[DFT (r2SCAN)] hafnium indium nitride Hf2InN (space group #194): R(450 nm) = 56 %, R(550 nm) = 54 %, R(633 nm) = 50 %, R(650 nm) = 51 %
[DFT (r2SCAN)] copper silicide Cu3Si (space group #221): R(450 nm) = 52 %, R(550 nm) = 78 %, R(633 nm) = 81 %, R(650 nm) = 80 %
[DFT (r2SCAN)] Sr2Pd2Pt (space group C2/c): R(450 nm) = 46 %, R(550 nm) = 45 %, R(633 nm) = 47 %, R(650 nm) = 46 %
[DFT (r2SCAN)] titanium vanadium boride TiV2B (space group #63): R(450 nm) = 52 %, R(550 nm) = 55 %, R(633 nm) = 55 %, R(650 nm) = 55 %
[DFT (r2SCAN)] Fe6NiIr intermetallic (space group #65): R(450 nm) = 53 %, R(550 nm) = 55 %, R(633 nm) = 56 %, R(650 nm) = 57 %
[DFT (r2SCAN)] Zr4Zn3In (space group P4/mmm): R(450 nm) = 54 %, R(550 nm) = 55 %, R(633 nm) = 54 %, R(650 nm) = 53 %
[DFT (r2SCAN)] LaCa2SbN (space group #123): R(450 nm) = 30 %, R(550 nm) = 21 %, R(633 nm) = 15 %, R(650 nm) = 14 %
[DFT (r2SCAN)] BaAgAuSn2 intermetallic (space group #119): R(450 nm) = 53 %, R(550 nm) = 49 %, R(633 nm) = 44 %, R(650 nm) = 43 %